At the r²SCAN+rVV10 level, Zr3Ni4Zn2 in C2/m, #12 shows a theoretical band gap E_g of 0.00 eV.

According to r²SCAN, CoNi2Cu in R-3m, #166 (remark: metallic, and in good metals electrons carry most of the heat) has a Pugh's ratio B/G of 2.29, a longitudinal sound velocity of 5.92 km/s, a shear-wave speed c_s of 3.11 km/s, an average sound velocity of 3.48 km/s, a Debye characteristic temperature of 469 K and a minimum lattice thermal conductivity κ_min of 1.4 W/m-K.

At the r²SCAN+D3(BJ) level, MgAl2PbO6 in P-3m1, #164 (remark: doubtful: two programs disagree under rev-vdW-DF2) shows a c of 13.20 Å.

According to HSE06 + SOC, chalcopyrite ZnSnN2 in I-42d, #122 has a σ_aa/τ at zero doping and T = 900 K of 0.0062 ×10¹⁸ per Ω m s and an undoped electrical conductivity over relaxation time along the c axis at 900 K of 0.0060 ×10¹⁸ per Ω m s.

At the HSEsol level, Al4LaY in F-43m, #216 shows a frequency of the lowest Γ-point optical mode (negative values denote imaginary frequencies) of 140.8 cm^-1.

According to r²SCAN+rVV10, a-HfNbTiLaOx (Hf:Nb:Ti:La = 30:27:23:20) (remark: a learned potential made the glass) has a glass-limit thermal conductivity at 300 K from Cahill's formula of 0.84 W/m-K, a κ_min (Cahill-Pohl, high-T limit) of 0.93 W/m-K, a longitudinal speed of sound of 4.72 km/s and a v_T of 2.33 km/s.

At the r²SCAN level, AlTaO4 in I41md shows a Fröhlich α (electrons) of 3.19, an electron-polaron binding energy E_b of 276 meV, a polaronic electron mass of 3.0 m₀, a hole Fröhlich coupling constant of 3.45, a polaron binding energy E_p (holes) of 302 meV and a m* (hole polaron) of 3.8 m₀.

At the r²SCAN level, MgHgS2 in Cm, #8 (remark: signs depend on the cell's orientation) shows a piezoelectric constant e11 of -0.41 C/m², a piezoelectric constant e12 of 0.25 C/m², a piezoelectric constant e13 of 0.27 C/m², a piezoelectric constant e15 of -0.19 C/m², a piezoelectric constant e24 of 0.38 C/m² and a piezoelectric constant e26 of 0.20 C/m².

According to r²SCAN, Y12Ni6In in Im-3 has a number of electrons per f.u. not assigned to any atom of 1.35.

At the r²SCAN level, La2Rh5Sb2 in P4/mmm, #123 shows an average QTAIM charge of La of 1.55 e, an average QTAIM charge of Rh of -0.64 e and an average QTAIM charge of Sb of 0.04 e.

At the r²SCAN+rVV10 level, La2PdTe3 in Pnma, #62 shows a hull distance of 0.0 meV/atom, a cohesive energy of 5.01 eV per atom, a theoretical density of 7.24 g/cm³ and a formation energy E_f calculated with spin–orbit coupling (SOC) of -1.598 eV per atom.

At the r²SCAN+rVV10 level, Tl5Al3Se8 in P-42m, #111 shows an E_form of -0.74 eV per atom.

At the M06-SX level, CsAg2Cl3 in Immm shows a theoretical smallest valence-to-conduction band gap at the same k-point of 3.845 eV.

According to r²SCAN+rVV10, Cs2TcBr2Cl4 in C2/m has an E_form of -1.62 eV per atom.

At the r²SCAN with HSE06 band edges level, CuAl2 on AlAs(001) (remark: this method failed its lab check) shows a Schottky barrier to the conduction band of 0.88 eV and a Schottky barrier to the valence band of 1.11 eV.

According to r²SCAN, Hf4Rh3Zn in I4/mmm, #139 has an incompressibility of 149 GPa.